{"compound": "CaHgI2", "space_group": "R-3m, rhombohedral", "method": "PET-OMat-S (machine-learned potential)", "cell volume V (hexagonal axes, Z = 3) [Å³]": 583.6}
{"compound": "ScSb3S6", "space_group": "Cmc21", "method": "r²SCAN", "cell volume V [Å³]": 990.8, "number of atoms in the cell": 40, "volume per atom [Å³]": 24.77}
{"compound": "Pd5AgTe", "space_group": "P4/mmm, tetragonal", "method": "HSE06", "cell volume V [Å³]": 120.0, "number of atoms in the cell": 7, "volume per atom [Å³]": 17.14}
{"compound": "TaNi2Si2", "space_group": "I4/mmm, tetragonal", "method": "r²SCAN", "cell volume V (10 atoms) [Å³]": 126.5}
{"compound": "As2Cl", "space_group": "C2/m, monoclinic", "method": "r2SCAN+rVV10", "cell volume V (Z = 4) [Å³]": 309.6, "volume per atom [Å³]": 25.80}
{"compound": "TiGeO4", "space_group": "P-42_1m, tetragonal", "method": "r²SCAN", "cell volume V (Z = 2) [Å³]": 118.4, "volume per atom [Å³]": 9.870}
{"compound": "AuMgCu2", "space_group": "P4/mmm", "method": "vdW-DF-cx", "cell volume V [Å³]": 57.33, "number of atoms in the cell": 4}
{"compound": "Th2Se5", "space_group": "Pbcn", "method": "BLYP", "cell volume V (28 atoms) [Å³]": 739.2}
{"compound": "Nb2VSi2", "space_group": "P4/mbm, tetragonal", "method": "SCAN", "cell volume V (Z = 2) [Å³]": 150.1}
{"compound": "MgCuPCl", "space_group": "R3m, rhombohedral", "method": "LDA", "cell volume V (hexagonal axes) [Å³]": 213.0, "number of formula units Z": 3, "volume per atom [Å³]": 17.75}
{"compound": "CaMg4Pd2", "space_group": "P4_2/mnm, tetragonal", "method": "r²SCAN", "cell volume V (Z = 2) [Å³]": 294.3}
{"compound": "CaZnCuGe2", "space_group": "I-4m2", "method": "LDA", "cell volume V [Å³]": 171.3, "number of atoms in the cell": 10}